Formula, Symmetry, Method, Result
La₂GaTe, "Cmcm, #63", HSE06, cell volume V 501.4 Å³; number of formula units Z 4
RhCuAl₄, "P4/mmm, #123", PBEsol, cell volume V 98.50 Å³; number of atoms in the cell 6
Sr₃PbHf₄Ge₄O₂₀, "P2, #3", r2SCAN, cell volume V (Z = 1) 449.3 Å³; volume per atom 14.04 Å³
GeCl₂F₂, "Fdd2, #43", PET-MAD-S 1.6+D3(BJ) (machine-learned potential), cell volume V 967.1 Å³; number of atoms in the cell 40
ThPt2Si2, I4/mmm, PET-OMat-S (machine-learned potential), cell volume V 180.6 Å³; number of atoms in the cell 10
RuSi₃P₃, "Cm, #8", r2SCAN, cell volume V (14 atoms) 231.7 Å³
MgZn₃Te₄, "I4̄2m, #121", HSE06, cell volume V 482.4 Å³; number of formula units Z 2; volume per atom 30.15 Å³
ZrAu₂Zn₈, "Immm, #71", r2SCAN, cell volume V 354.4 Å³; number of formula units Z 2